compound	space group	system	functional	remark	result
Ag6AlF12	R-3	-	DFT-r2SCAN	-	formation energy per atom -1.81 eV atom⁻¹
MgZr3	I4/mmm	-	DFT-HSE06	-	lowest q = 0 optical phonon frequency ν_opt (minus sign if imaginary) 74.01 cm⁻¹
CdK2Sb2Sr	Pmc21	-	r2SCAN+SOC	The undoped crystal's own electrons and holes change the coefficient by 10 μV/K or more up to 10¹⁸ per cm³ at 600 K and up to 10¹⁹ at 900 K, and the second set's often at heavier doping and lower temperature too. Those values hang on the gap, and on giving electrons and holes the same relaxation time. r2SCAN usually makes a gap too narrow. HSE06 gives these bands a gap of 0.73 eV	intrinsic a-axis conductivity per unit relaxation time (σa/τ) at T = 300 K 1.8e-05 ×10¹⁸ per Ω m s; intrinsic a-axis conductivity per unit relaxation time (σa/τ) at T = 600 K 0.015 ×10¹⁸ per Ω m s; intrinsic a-axis conductivity per unit relaxation time (σa/τ) at T = 900 K 0.19 ×10¹⁸ per Ω m s; undoped electrical conductivity over relaxation time along the b axis at 300 K 6.9e-06 ×10¹⁸ per Ω m s; undoped electrical conductivity over relaxation time along the b axis at 600 K 0.0053 ×10¹⁸ per Ω m s; undoped electrical conductivity over relaxation time along the b axis at 900 K 0.060 ×10¹⁸ per Ω m s
ordered CaS0.8Se0.2	C2/m	-	DFT (LDA)	-	theoretical band gap 2.03 eV
Cd2Sr	Imma	-	DFT-r2SCAN	-	unscreened Drude plasma frequency ħω_p 3.81 eV; lowest of the three principal unscreened plasma energies 3.44 eV; lowest bulk plasmon energy 8.20 eV; plasmonic quality factor −ε1/ε2 at 633 nm 0.76; solar absorptivity of the opaque material 34 %; light transmittance τv of a 10 nm layer 32 %
α-MoB (001) covered by monoclinic NbAs2 (20-1)	-	-	r2SCAN+rVV10	-	interfacial work of separation 2.37 J m-2; shortest interatomic distance across the interface 2.12 Å; ΔΦ (film relative to the substrate) 0.36 eV
La2NiO4	P42/ncm	O self-interstitial	DFT-r2SCAN	-	binding energy (BE) of one additional O atom 0.57 eV; ΔV on adding one O atom -0.6 Å3; O-induced change in net cell magnetic moment (one atom added) 0.00 μB; unsigned volume change induced by one extra oxygen atom 0.6 Å3
InAt	Cmcm	-	r2SCAN shifted to the HSE06 gap+SOC	-	theoretical energy difference ΔE (absorption onset minus band gap) 0.08 eV; optical absorption edge at 10 μm⁻¹ (direct transitions only) 1.61 eV; direct absorption coefficient at 589 nm 39 per μm; η_max of an ideal 0.5 μm thick solar cell (direct transitions only) 21.7 %